Simulation summary

B2 ZnY (Pm-3m) / GGA-PBE (remark: without LO-TO splitting) / highest Γ-point phonon frequency 139 cm^-1
KAgMg2F6 (P4/mmm) / r2SCAN with independent particles and HSE06's gap / independent-particle electronic dielectric constant 2.20 / Abbe number (νd) 85.6 / variation of the optical absorption onset with polarisation 0.83 eV / optical absorption coefficient α at 589 nm 0.00 per μm